Computed values

silver zinc tin sulfide (space group P-42c)
functional: MACE-MPA-0 (machine-learned potential)
lowest optical phonon frequency at Γ (imaginary shown as negative): 37.72 cm-1